Calculated properties

tetragonal AgIn₂SbTe₂ (space group I-4m2); r²SCAN+rVV10; mean phonon frequency: 107 cm-1; Debye temperature from the mean phonon frequency: 205 K; largest gap in the phonon spectrum: 0 cm-1; vibrational energy at 0 K: 19.8 meV per atom; specific heat capacity at constant volume c_V (T = 298 K): 0.204 J/g·K
Ba3Sb2S7 (space group C2/c), Ba vacancy, site 8f at 0.13 0.26 0.44; r²SCAN+rVV10 with HSE06 band edges (remark: further charges may be stable); ZPL of the conduction-band-to-defect transition (initial charge state 0): 1.52 eV; lattice relaxation energy for electron capture by the 0 charge state: 1.40 eV